We ran r²SCAN on TiNiCuGa in F-43m and found that its second-order elastic constant C11 is 197 GPa, its second-order elastic constant C12 is 155 GPa and its second-order elastic constant C44 is 107 GPa.
We ran r²SCAN on TaVW6 in P4/mmm and found that its second-order elastic constant C11 is 453 GPa, its second-order elastic constant C12 is 227 GPa, its second-order elastic constant C13 is 191 GPa, its second-order elastic constant C33 is 491 GPa, its second-order elastic constant C44 is 115 GPa and its second-order elastic constant C66 is 151 GPa.
We ran r²SCAN on orthorhombic Ir₅Al₆ in Immm and found that its second-order elastic constant C11 is 391 GPa, its second-order elastic constant C12 is 133 GPa, its second-order elastic constant C13 is 121 GPa, its second-order elastic constant C22 is 420 GPa, its second-order elastic constant C23 is 131 GPa and its second-order elastic constant C33 is 363 GPa.
When hexagonal Ta₂Mn₃Al in P6₃/mmc is calculated with r²SCAN, the second-order elastic constant C11 is 306 GPa, the second-order elastic constant C12 is 49.6 GPa, the second-order elastic constant C13 is 52.3 GPa, the second-order elastic constant C33 is 315 GPa and the second-order elastic constant C44 is 112 GPa.
When RbAuH4 in C2/c is calculated with r²SCAN, the second-order elastic constant C44 is 7.6 GPa, the second-order elastic constant C55 is 6.7 GPa, the second-order elastic constant C66 is 6.7 GPa, the second-order elastic constant C15 is -2.2 GPa, the second-order elastic constant C25 is 2.0 GPa and the second-order elastic constant C35 is 0.2 GPa.
When orthorhombic La₂MnNiSi₄ in Amm2 is calculated with r²SCAN, the second-order elastic constant C11 is 168 GPa, the second-order elastic constant C12 is 54.9 GPa, the second-order elastic constant C13 is 75.3 GPa, the second-order elastic constant C22 is 173 GPa, the second-order elastic constant C23 is 63.8 GPa and the second-order elastic constant C33 is 173 GPa.
When triclinic HoMoO₄Br in P1̄ is calculated with r²SCAN, the second-order elastic constant C11 is 90.3 GPa, the second-order elastic constant C12 is 14.4 GPa, the second-order elastic constant C13 is 35.5 GPa, the second-order elastic constant C22 is 130 GPa, the second-order elastic constant C23 is 21.3 GPa and the second-order elastic constant C33 is 118 GPa.
We ran r²SCAN on cubic TiCoNiIn in F4̄3m and found that its second-order elastic constant C11 is 228 GPa, its second-order elastic constant C12 is 121 GPa and its second-order elastic constant C44 is 108 GPa.